{"compound": "PbGeBiAs", "space_group": "R3m, rhombohedral", "method": "DFT (LDA)", "unit cell volume (hexagonal axes, 12 atoms) [Å³]": 333.8, "volume per atom [Å³]": 27.82}
{"compound": "SnSc2P", "space_group": "R-3m, rhombohedral", "method": "DFT-r2SCAN", "unit cell volume (hexagonal axes, 12 atoms) [Å³]": 260.4, "volume per atom [Å³]": 21.70}
{"compound": "SnCdAg2Se2S2", "space_group": "Pm, monoclinic", "method": "r²SCAN+rVV10", "cell volume V (Z = 1) [Å³]": 183.0}
{"compound": "Ir5Mn3", "space_group": "Cmmm, orthorhombic", "method": "DFT-r2SCAN", "conventional cell volume [Å³]": 220.3, "number of atoms in the cell": 16}